Compound & Space group & Method & Result \\
\hline
monoclinic Rb2TiSiO5 & C2/m & r²SCAN & unit cell volume 700.6 Å³; number of atoms in the cell 36 \\
Zr3Co3Ge2Si & P-6 & SevenNet-l3i5 (machine-learned potential) & unit cell volume 137.8 Å³; number of formula units Z 1 \\
monoclinic In3TeSeS & Cm & PET-MAD-S 1.6+D3(BJ) (machine-learned potential) & unit cell volume (24 atoms) 736.1 Å³; volume per atom 30.67 Å³ \\
hexagonal GaP & - & r²SCAN & unit cell volume (Z = 2) 80.95 Å³; volume per atom 20.24 Å³ \\
tetragonal Tl2HgSnTe4 & I-42m & r²SCAN & unit cell volume 542.9 Å³; number of formula units Z 2 \\
trigonal SrAg2S2 & P-3m1 & PET-OMAD-S (machine-learned potential) & unit cell volume (5 atoms) 106.3 Å³ \\
InBPSb & P3m1 & HSE & unit cell volume (4 atoms) 86.43 Å³ \\
CaC2-type YC2 & - & SevenNet-0 (machine-learned potential) & unit cell volume (Z = 2) 84.43 Å³ \\